First-principles data

Calculations on CoCu (P-3m1) with DFT-r2SCAN yield a states at the Fermi level of 0.59 per eV per atom.
With DFT-r2SCAN, we obtain for amorphous zirconium barium titanium oxide (Ba/(Zr+Ba+Ti) = 0.33, Ti/(Zr+Ba+Ti) = 0.1) (remark: a learned potential made the glass) a static dielectric constant of 18.041.